Compound  Space group  System  Functional  Absolute Seebeck coefficient S(T = 300 K) at doping level N = 1e+18 cm⁻³ [μV K⁻¹]  Absolute Seebeck coefficient S(T = 300 K) at doping level N = 1e+19 cm⁻³ [μV K⁻¹]  Absolute Seebeck coefficient S(T = 300 K) at doping level N = 1e+20 cm⁻³ [μV K⁻¹]  Absolute Seebeck coefficient S(T = 300 K) at doping level N = 1e+21 cm⁻³ [μV K⁻¹]
V3CsO8  #11  negative charge carriers (e⁻)  HSE06 + spin-orbit coupling  -638  -440  -242  -65